Calculated properties

Formula, Symmetry, Functional, Result
Sc2PdZn16, R3m, r²SCAN, interband part of Im ε(ω) at a photon energy of 0.5 eV 144; interband part of Im ε(ω) at a photon energy of 0.75 eV 65; interband part of Im ε(ω) at a photon energy of 1 eV 39; interband part of Im ε(ω) at a photon energy of 1.25 eV 26; interband part of Im ε(ω) at a photon energy of 1.5 eV 20; interband part of Im ε(ω) at a photon energy of 2 eV 20
Nb4CuSi, No. 124, r²SCAN, interband part of Im ε(ω) at a photon energy of 3 eV 18; interband part of Im ε(ω) at a photon energy of 5 eV 9.4
Cu2Zn8Ga, No. 12, r²SCAN, interband part of Im ε(ω) at a photon energy of 3 eV 11; interband part of Im ε(ω) at a photon energy of 5 eV 3.1
AuSb2As, No. 166, r²SCAN, interband part of Im ε(ω) at a photon energy of 0.5 eV 98; interband part of Im ε(ω) at a photon energy of 0.75 eV 85; interband part of Im ε(ω) at a photon energy of 1 eV 84; interband part of Im ε(ω) at a photon energy of 1.25 eV 64; interband part of Im ε(ω) at a photon energy of 1.5 eV 31; interband part of Im ε(ω) at a photon energy of 2 eV 16
ScTi2SnN, P4/mmm, r²SCAN, interband part of Im ε(ω) at a photon energy of 0.5 eV 67; interband part of Im ε(ω) at a photon energy of 0.75 eV 39; interband part of Im ε(ω) at a photon energy of 1 eV 29; interband part of Im ε(ω) at a photon energy of 1.25 eV 23; interband part of Im ε(ω) at a photon energy of 1.5 eV 20; interband part of Im ε(ω) at a photon energy of 2 eV 19
Sr2Ni4InAs3, P-4m2, r²SCAN, interband part of Im ε(ω) at a photon energy of 0.5 eV 54; interband part of Im ε(ω) at a photon energy of 0.75 eV 31; interband part of Im ε(ω) at a photon energy of 1 eV 21; interband part of Im ε(ω) at a photon energy of 1.25 eV 18; interband part of Im ε(ω) at a photon energy of 1.5 eV 15; interband part of Im ε(ω) at a photon energy of 2 eV 10
Y3RhPt2InGe2, Amm2, r²SCAN, interband part of Im ε(ω) at a photon energy of 3 eV 17; interband part of Im ε(ω) at a photon energy of 5 eV 9.2
W3Al, No. 63, r²SCAN, interband part of Im ε(ω) at a photon energy of 3 eV 22; interband part of Im ε(ω) at a photon energy of 5 eV 14
CaRh2As2, P4/nmm, r²SCAN, interband part of Im ε(ω) at a photon energy of 0.5 eV 65; interband part of Im ε(ω) at a photon energy of 0.75 eV 48; interband part of Im ε(ω) at a photon energy of 1 eV 30; interband part of Im ε(ω) at a photon energy of 1.25 eV 24; interband part of Im ε(ω) at a photon energy of 1.5 eV 25; interband part of Im ε(ω) at a photon energy of 2 eV 11
BaAg2GeTe4, No. 23, r²SCAN+rVV10, interband part of Im ε(ω) at a photon energy of 3 eV 7.1; interband part of Im ε(ω) at a photon energy of 5 eV 10
Ba2Au3Ge, No. 25, r²SCAN, interband part of Im ε(ω) at a photon energy of 0.5 eV 29; interband part of Im ε(ω) at a photon energy of 0.75 eV 19; interband part of Im ε(ω) at a photon energy of 1 eV 23; interband part of Im ε(ω) at a photon energy of 1.25 eV 20; interband part of Im ε(ω) at a photon energy of 1.5 eV 18; interband part of Im ε(ω) at a photon energy of 2 eV 13
Ag2Au4Sn, No. 65, r²SCAN, interband part of Im ε(ω) at a photon energy of 3 eV 6.6; interband part of Im ε(ω) at a photon energy of 5 eV 4.2
TmRe2, No. 194, r²SCAN, interband part of Im ε(ω) at a photon energy of 0.5 eV 67; interband part of Im ε(ω) at a photon energy of 0.75 eV 64; interband part of Im ε(ω) at a photon energy of 1 eV 48; interband part of Im ε(ω) at a photon energy of 1.25 eV 46; interband part of Im ε(ω) at a photon energy of 1.5 eV 42; interband part of Im ε(ω) at a photon energy of 2 eV 29
Ca2AgAu3Sn4, No. 115, r²SCAN, interband part of Im ε(ω) at a photon energy of 3 eV 14; interband part of Im ε(ω) at a photon energy of 5 eV 5.9
AgZn6Al3, No. 164, r²SCAN, interband part of Im ε(ω) at a photon energy of 3 eV 11; interband part of Im ε(ω) at a photon energy of 5 eV 1.8
SrCo2Al9, No. 191, r²SCAN, interband part of Im ε(ω) at a photon energy of 3 eV 21; interband part of Im ε(ω) at a photon energy of 5 eV 6.8
SrPtSb, No. 194, r²SCAN+rVV10, interband part of Im ε(ω) at a photon energy of 3 eV 5.6; interband part of Im ε(ω) at a photon energy of 5 eV 6.1
IrAu5Zn6, No. 12, r²SCAN, interband part of Im ε(ω) at a photon energy of 3 eV 11; interband part of Im ε(ω) at a photon energy of 5 eV 5.9
Ag3Ga6Al, No. 164, r²SCAN, interband part of Im ε(ω) at a photon energy of 0.5 eV 206; interband part of Im ε(ω) at a photon energy of 0.75 eV 106; interband part of Im ε(ω) at a photon energy of 1 eV 67; interband part of Im ε(ω) at a photon energy of 1.25 eV 45; interband part of Im ε(ω) at a photon energy of 1.5 eV 35; interband part of Im ε(ω) at a photon energy of 2 eV 27
Hf2Rh3In, No. 164, r²SCAN, interband part of Im ε(ω) at a photon energy of 3 eV 14; interband part of Im ε(ω) at a photon energy of 5 eV 14
Hf3TaSb, C2/m, r²SCAN, interband part of Im ε(ω) at a photon energy of 0.5 eV 52; interband part of Im ε(ω) at a photon energy of 0.75 eV 45; interband part of Im ε(ω) at a photon energy of 1 eV 31; interband part of Im ε(ω) at a photon energy of 1.25 eV 28; interband part of Im ε(ω) at a photon energy of 1.5 eV 28; interband part of Im ε(ω) at a photon energy of 2 eV 25
La2InAl3, No. 69, r²SCAN, interband part of Im ε(ω) at a photon energy of 3 eV 13; interband part of Im ε(ω) at a photon energy of 5 eV 9.8
MgRh2Zn2, C2/m, r²SCAN, interband part of Im ε(ω) at a photon energy of 3 eV 10; interband part of Im ε(ω) at a photon energy of 5 eV 6.9
TiFe6Ge6, No. 191, r²SCAN, interband part of Im ε(ω) at a photon energy of 0.5 eV 70; interband part of Im ε(ω) at a photon energy of 0.75 eV 49; interband part of Im ε(ω) at a photon energy of 1 eV 46; interband part of Im ε(ω) at a photon energy of 1.25 eV 31; interband part of Im ε(ω) at a photon energy of 1.5 eV 28; interband part of Im ε(ω) at a photon energy of 2 eV 25
La4PSe3, No. 65, r²SCAN+rVV10, interband part of Im ε(ω) at a photon energy of 3 eV 3.6; interband part of Im ε(ω) at a photon energy of 5 eV 6.9
Hf2Cu3Au, P4mm, r²SCAN, interband part of Im ε(ω) at a photon energy of 0.5 eV 25; interband part of Im ε(ω) at a photon energy of 0.75 eV 23; interband part of Im ε(ω) at a photon energy of 1 eV 27; interband part of Im ε(ω) at a photon energy of 1.25 eV 26; interband part of Im ε(ω) at a photon energy of 1.5 eV 21; interband part of Im ε(ω) at a photon energy of 2 eV 22
Mg3Ru2RhSn3, No. 189, r²SCAN, interband part of Im ε(ω) at a photon energy of 3 eV 11; interband part of Im ε(ω) at a photon energy of 5 eV 12
Zr2Pd2CuAgIn2, No. 115, r²SCAN, interband part of Im ε(ω) at a photon energy of 3 eV 11; interband part of Im ε(ω) at a photon energy of 5 eV 12
Zr2TiNbO, No. 123, r²SCAN, interband part of Im ε(ω) at a photon energy of 0.5 eV 70; interband part of Im ε(ω) at a photon energy of 0.75 eV 47; interband part of Im ε(ω) at a photon energy of 1 eV 37; interband part of Im ε(ω) at a photon energy of 1.25 eV 32; interband part of Im ε(ω) at a photon energy of 1.5 eV 30; interband part of Im ε(ω) at a photon energy of 2 eV 23
ZnNiTe, No. 160, r²SCAN+rVV10, interband part of Im ε(ω) at a photon energy of 3 eV 7.1; interband part of Im ε(ω) at a photon energy of 5 eV 8.6
BaY2AgAu2In3, No. 38, r²SCAN, interband part of Im ε(ω) at a photon energy of 0.5 eV 48; interband part of Im ε(ω) at a photon energy of 0.75 eV 44; interband part of Im ε(ω) at a photon energy of 1 eV 47; interband part of Im ε(ω) at a photon energy of 1.25 eV 32; interband part of Im ε(ω) at a photon energy of 1.5 eV 29; interband part of Im ε(ω) at a photon energy of 2 eV 19
Mg4In2N, No. 141, r²SCAN, interband part of Im ε(ω) at a photon energy of 3 eV 21; interband part of Im ε(ω) at a photon energy of 5 eV 4.2